Simulation summary

MACE-MPA-0 (machine-learned potential) gives monoclinic BaCa$_{3}$P$_{4}$As$_{4}$ (Cm) a transverse speed of sound in a polycrystal of 2.227 km/s and an elastic Debye temperature of 258.0 K.
r²SCAN gives tetragonal V-W-Mo compound V$_{2}$WMo (P4/mmm) an interband ε2 (3 eV) of 21 and an interband ε2 (5 eV) of 19.
r²SCAN+rVV10 predicts that monoclinic C$_{9}$H$_{12}$N$_{2}$O$_{5}$ (P2$_{1}$) has a calculated least direct gap of 3.20 eV.
PET-MAD-S 1.6 (machine-learned potential) predicts that orthorhombic Ru-Ir-Zn-Pd compound RuIr$_{2}$Zn$_{6}$Pd$_{3}$ (Cmmm) has an elastic Debye temperature of 308.3 K.
r²SCAN predicts that the triclinic Na$_{2}$Cu$_{2}$Si$_{4}$O$_{11}$ (001) surface (P$\bar{1}$) (terminated by O over Cu) has an empty surface states below conduction bottom of 0.95 eV and a tensile surface stress averaged over directions of 1.5 N/m.
HSE gives V3Cl8 (C2/m) a calculated layer band gap of 1.07 eV.
r²SCAN+rVV10 predicts that orthorhombic Zn$_{2}$AlO$_{2}$(AsO$_{4}$) (Cmcm) has a formation energy of -2.02 eV/atom.
r²SCAN predicts that hexagonal Pr-Pt-Sn compound PrPtSn (P$\bar{6}$2m) has an interband ε2 (3 eV) of 20 and an interband ε2 (5 eV) of 9.0.